Calculated properties

According to PET-OMat-S (machine-learned potential), PbCd2ZnSe4 (space group P1) has a unit cell volume (Z = 2) of 445.9 Å³ and a volume per atom of 27.87 Å³.

According to PBEsol+D3(BJ), In3AlSb2As2 (space group P3m1) has a unit-cell volume of 236.0 Å³, a number of atoms in the cell of 8 and a volume per atom of 29.50 Å³.

At the r2SCAN level, CaTi2SnO6 (space group Pmn21) shows a unit cell volume of 238.8 Å³, a number of atoms in the cell of 20 and a volume per atom of 11.94 Å³.

According to r2SCAN, LaZrGe3 (space group P63/mmc) has a conventional cell volume of 222.9 Å³, a number of atoms in the cell of 10 and a volume per atom of 22.29 Å³.